Calculated properties

Q: What does DFT-r2SCAN give for Ba₃Al₁₁ intermetallic in Immm?
A: The K0 is 49 GPa.